First-principles data

chalcopyrite GaAs0.5P0.5, chromium atom occupying a gallium lattice site (Cr(Ga)), in the growth regime where the defect forms most readily | r²SCAN with HSE06 band edges | formation energy at the VBM for charge state +1: 1.03 eV | formation energy at the VBM for charge state 0: 1.44 eV | formation energy at the VBM for charge state -1: 2.45 eV | formation energy at the VBM for charge state -2: 4.19 eV
orthorhombic Sr2Pt5Au5 (space group Pmmm) | r2SCAN meta-GGA | distance between nearest platinum atoms: 2.74 angstrom | shortest Pt–Au bond length: 2.75 angstrom | shortest Sr–Au bond length: 3.13 angstrom
TiV2B4 (space group Immm) | r2SCAN meta-GGA | avg. Bader charge (Ti): 1.54 e | avg. Bader charge (V): 1.09 e | avg. Bader charge (B): -0.93 e
C3H9NO3S (space group P212121) | r²SCAN+rVV10 | electron density-of-states effective mass: 3.3 m0 | effective conduction band density of states (300 K): 1.5e+20 cm^-3 | E_CB2 − E_CB1: 0.00 eV | hole mass: 7.7 m0 | valence band DOS mass: 14 m0 | Nv at 300 K: 1.4e+21 cm^-3
tetragonal Ti2Ni (space group I4/mmm), +1.2% (001) biaxial strain | r2SCAN meta-GGA | density of electronic states g(E) within roughly 0.2 eV on either side of the Fermi level: 0.688 states/eV per atom | average Fermi velocity: 3.774 10⁵ m/s | strain-induced change in total energy: 2.568 meV atom⁻¹ | mean in-plane stress σ∥ (positive = tensile): 2.412 GPa
BaB2S4 (space group P21/c) | r2SCAN meta-GGA | electron density-of-states effective mass: 1.1 m0 | effective conduction band density of states (300 K): 3e+19 cm^-3 | E_CB2 − E_CB1: 0.02 eV | hole mass: 1.8 m0 | valence band DOS mass: 3.2 m0 | Nv at 300 K: 1.4e+20 cm^-3
trigonal ordered In0.5Al0.5P0.25As0.75 (space group P3m1), -2.4% (10-10) biaxial strain | r2SCAN meta-GGA | wavenumber of the lowest-lying optical phonon at the Brillouin zone centre (negative if imaginary): 40.21 cm-1
amorphous Zn–In–Zr–Ga–O (13.8 at.% Zn, 12.2 at.% In, 10.2 at.% Zr, 4.5 at.% Ga and 59.3 at.% O) | r²SCAN+rVV10 (remark: a learned potential made the glass; this method failed its lab check; its conductivities tend to be low) | AF thermal conductivity at 300 K: 0.853 W m-1 K-1 | Dth at 300 K: 0.331 mm²/s
orthorhombic CaTi2O4(001) grown on cubic LiBr(110) | r²SCAN+rVV10 (remark: this method failed a lab check: work of separation) | work of separation per unit area: 0.664 J/m2
tetragonal La2PdPtGe2N2 (space group P-4m2), -1.6% uniaxial strain parallel to [110] | r2SCAN meta-GGA | a-axis length: 3.986 angstrom | unit-cell edge length c: 8.821 angstrom | theoretical density: 8.920 g/cm^3 | mean nearest-neighbour distance: 2.154 angstrom | smallest first-neighbour distance of germanium: 1.888 angstrom | maximum distance from Ge to its first-shell neighbors: 1.888 angstrom
orthorhombic ordered Si0.5Ge0.5SSe (space group Imma) | DFT-LDA | formation energy per atom: -0.42 eV atom⁻¹
sulvanite-type Cu3TaTe4(110) grown on cubic InP(110) | r²SCAN+rVV10 | work of separation per unit area: 0.770 J/m2 | minimum interfacial distance: 2.21 angstrom
orthorhombic C11H16O3 (space group C222_1) | HSE06 hybrid DFT | calculated smallest direct gap: 7.66 eV | bandgap calculated with spin–orbit coupling (SOC): 7.66 eV
orthorhombic BaCu3InS4 (space group Ama2), CB electrons | r²SCAN+SOC | Seebeck coefficient (1e+18 cm⁻³ doping, 900 K): -472 μV K⁻¹ | Seebeck coefficient (1e+19 cm⁻³ doping, 900 K): -280 μV K⁻¹ | Seebeck coefficient (1e+20 cm⁻³ doping, 900 K): -118 μV K⁻¹
orthorhombic La2NiN (space group Cmcm) | r2SCAN meta-GGA | formation energy per atom: -0.89 eV atom⁻¹
monoclinic CoSI (space group C2/m) | r²SCAN+SOC | spin splitting ΔEVB: 0.00 meV | k-linear spin-splitting coefficient of the valence band: 0.00 eV Å | conduction-band spin splitting: 0.00 meV | k-linear conduction-band spin-splitting coefficient: 0.00 eV Å
orthorhombic Gd5Lu3O12 (space group I2_12_12_1), evaluated at temperature T = 300 K | r2SCAN meta-GGA | upper cut-off frequency enclosing 50% of the integrated spectral thermal conductivity κ(ω) for 100 nm grains: 66 cm-1 | upper cut-off frequency enclosing 90% of the integrated spectral thermal conductivity κ(ω) for 100 nm grains: 139 cm-1
monoclinic Bi3SnSe6 (space group P2_1/m) | HSE06 hybrid DFT | calculated bandgap: 0.00 eV
CaInNbO5 (space group C2/c) | r2SCAN meta-GGA | convex hull distance ΔE_hull: 144 meV atom⁻¹ | energy of cohesion: 5.77 eV atom⁻¹ | theoretical density: 4.52 g/cm^3
rhombohedral Cs8Pb7ZnO12 (space group R3), light: 450, lifetime: 1, gap: HSE06, bands: semilocal | AMSET (on r²SCAN's bands) | μe in the photovoltaic cell: 36.1 cm²/Vs | hole mobility μp in the solar cell: 21.1 cm²/Vs
cubic Ba2ZrTaO6 (space group Fm-3m) | PET-OMAD-S (machine-learned potential) | bulk modulus: 172 GPa
orthorhombic Ca5Cr3O12 (space group Pnma) | r²SCAN+U | density of states at the Fermi level: 0.27 per eV per atom
cubic Laves phase GdAl2 | rev-vdW-DF2 | formation energy per atom: -0.55 eV atom⁻¹
crystalline HfLu electrode on a-ZrO2 | r²SCAN with HSE06 band edges (remark: a learned potential made the glass; doubtful) | Schottky barrier height for holes: 4.296 eV